Calculated properties

At the HSE06 level, a hydrogen interstitial in Cs2Rb3Br5 (C2/m) shows a transition level above valence band (+1/-1) of 3.34 eV and a transition level below conduction band (+1/-1) of 1.86 eV.